Sn3Zn2O8 (C2/m) | DFT (r2SCAN) | splitting of the top two valence bands: 0.08 eV
Pr3CBr5 (P-1), neutral C vacancy (VC), C-rich regime | r²SCAN+rVV10 | defect formation energy (no ionic relaxation): 2.95 eV | net magnetic moment change without the 4f contribution: 2 Bohr magnetons
SrVO(PO4) (C2/c), at 600 K | r²SCAN+U | 50% thermal conductivity accumulation frequency: 98 cm-1 | 90% thermal conductivity accumulation frequency: 623 cm-1
AgScS2O8 (C2/m), p-type conduction | r²SCAN with spin–orbit coupling (remark: The holes are so heavy that they may hop rather than move in bands, which the calculation assumes) | maximum PF/τ at 300 K: 10 ×10¹⁰ W/(m K² s) | maximum PF/τ at 600 K: 8.5 ×10¹⁰ W/(m K² s) | maximum PF/τ at 900 K: 6.6 ×10¹⁰ W/(m K² s)
rhombohedral boron carbide (R-3m), T = 300 K | DFT (r2SCAN) | a-axis phonon thermal conductivity κph: 170 W m⁻¹ K⁻¹ | b-direction phonon thermal conductivity kph: 170 W m⁻¹ K⁻¹ | κph ∥ c: 180 W m⁻¹ K⁻¹; vs observed: thermal conductivity 29 W/(m K) (rhombohedral, 293 K), thermal conductivity 27 W/(m K) (ceramic, 298 K, typical recommended value)
Zn3Au4 (R-3) | DFT (r2SCAN) | imaginary dielectric function ε2 (interband only) at 3 eV: 8.7 | imaginary dielectric function ε2 (interband only) at 5 eV: 4.0
GaNi16La2 (R3m) | DFT (r2SCAN) | ΔHf: -0.17 eV atom⁻¹
BaAu2P2 (P21/m) | PET-OMat-S (machine-learned potential) (remark: without LO-TO splitting) | ω_max(Γ): 253 cm-1